crystal & space group & functional & result \\
\hline
Sr2PdZnN & P21/m & r²SCAN & Vzz at the Zn nucleus -13.7 ×10²¹ V/m²; asymmetry parameter of the electric field gradient at Zn 0.74; magnitude of CQ(Zn) 40.5 MHz; highest NQR transition frequency for Zn 11.2 MHz; Vzz at the N nucleus 2.21 ×10²¹ V/m²; asymmetry parameter of the electric field gradient at N 0.48 \\
LiPbMnCl6 & P-31c & r2SCAN+U & Vzz at the Li nucleus 0.00 ×10²¹ V/m²; Vzz at the Pb nucleus -2.33 ×10²¹ V/m²; asymmetry parameter of the electric field gradient at Pb 0.00; Vzz at the Mn nucleus -0.11 ×10²¹ V/m²; asymmetry parameter of the electric field gradient at Mn 0.00; magnitude of CQ(Mn) 0.865 MHz \\
MgSi23 & Pm-3n & r²SCAN & Vzz at the Mg nucleus 0.00 ×10²¹ V/m² \\
Ti6TaPt5 & P2/m & r²SCAN & Vzz at the Ta nucleus -5.33 ×10²¹ V/m²; asymmetry parameter of the electric field gradient at Ta 0.30; magnitude of CQ(Ta) 409 MHz; highest NQR transition frequency for Ta 86.8 MHz \\
Cs2TaBr2Cl4 & I4/mmm & r2SCAN+rVV10 & Vzz at the Cl nucleus 7.35 ×10²¹ V/m²; asymmetry parameter of the electric field gradient at Cl 0.33; magnitude of CQ(Cl) 14.5 MHz; highest NQR transition frequency for Cl 7.39 MHz \\
Sc2Hf6Zr & C2/m & r²SCAN & Vzz at the Sc nucleus -2.58 ×10²¹ V/m²; asymmetry parameter of the electric field gradient at Sc 0.60; magnitude of CQ(Sc) 13.7 MHz; highest NQR transition frequency for Sc 2.82 MHz; Vzz at the Zr nucleus 7.33 ×10²¹ V/m²; asymmetry parameter of the electric field gradient at Zr 0.63 \\
Mn5OF11 & P1 & r2SCAN+U & Vzz at the O nucleus -11.1 ×10²¹ V/m²; asymmetry parameter of the electric field gradient at O 0.11; magnitude of CQ(O) 6.84 MHz; highest NQR transition frequency for O 2.05 MHz \\
Nb2Pd3Pt4 & C2/m & r²SCAN & Vzz at the Nb nucleus 3.16 ×10²¹ V/m²; asymmetry parameter of the electric field gradient at Nb 0.90; magnitude of CQ(Nb) 24.5 MHz; highest NQR transition frequency for Nb 3.79 MHz \\
C6H10Cl4CuN8 & P21/c & r2SCAN+rVV10 & Vzz at the Cu nucleus -9.28 ×10²¹ V/m²; asymmetry parameter of the electric field gradient at Cu 0.04; magnitude of CQ(Cu) 49.4 MHz; highest NQR transition frequency for Cu 24.7 MHz \\
Ti2VTe4 & Cm & r²SCAN & Vzz at the V nucleus -1.12 ×10²¹ V/m²; asymmetry parameter of the electric field gradient at V 0.72; magnitude of CQ(V) 1.41 MHz; highest NQR transition frequency for V 0.285 MHz \\
FrBaPS4 & Pnma & r2SCAN+rVV10 & Vzz at the P nucleus -0.163 ×10²¹ V/m²; asymmetry parameter of the electric field gradient at P 0.57 \\
Sr2GdCu2NbO8 & I4/mcm & r2SCAN+U & Vzz at the Nb nucleus -10.2 ×10²¹ V/m²; asymmetry parameter of the electric field gradient at Nb 0.00; magnitude of CQ(Nb) 78.8 MHz; highest NQR transition frequency for Nb 13.1 MHz \\